Calculations on Nb₃BaS₆ (space group P6₃/mcm, #193) with r²SCAN yield a states at the Fermi level of 0.37 per eV per atom.